## ordered InSb0.125P0.875 in F-43m
DFT-r2SCAN results
magnetic moment: 0.0 μB per atom

## Rb2Li2TeSe in Imma, [001] axis strained uniaxially by -1%
DFT-PBEsol results
lowest optical phonon at the zone centre (negative if imaginary): 54.88 cm⁻¹
mean electronic relative permittivity: 4.421
long-wavelength refractive index (mean over directions): 2.103

## CaMo2O4 in Fd-3m
r²SCAN+U results
gap slope with pressure: 15.0 meV/GPa
theoretical gap slope with log volume: -2.10 eV
theoretical least direct gap slope with log volume: -1.72 eV
log moment slope with log volume: 0.29
hydrostatic bulk modulus: 140 GPa

## ordered Cd0.2Zn0.8Te in Imm2
DFT-r2SCAN results
remark: without LO-TO splitting
highest zone-center phonon: 185 cm⁻¹

## Sm2Ni2In in Cmmm
DFT-r2SCAN results
states at the Fermi level: 0.56 per eV per atom

## amorphous Ti0.72Si0.28O2
r²SCAN+rVV10 results
remark: a learned potential made the glass
mean Born charge (O): -2.31 e
mean Born charge (Si): 3.94 e
mean Born charge (Ti): 4.89 e

## brannerite-type CdV2O6, substitutional molybdenum impurity at the vanadium site
r²SCAN with HSE06 band edges results
remark: further charges may be stable
unpaired electrons (charge +1): 0.00
unpaired electrons (charge 0): 1

## Sr2NiSi3 in Fmmm
DFT-r2SCAN results
electrons per atom (filled shells, Ni 3d): 9.0
band centre from the Fermi level (filled shells, Ni 3d): -1.64 eV
electrons per atom (filled shells, Si 3p): 3.4
band centre from the Fermi level (filled shells, Si 3p): -2.60 eV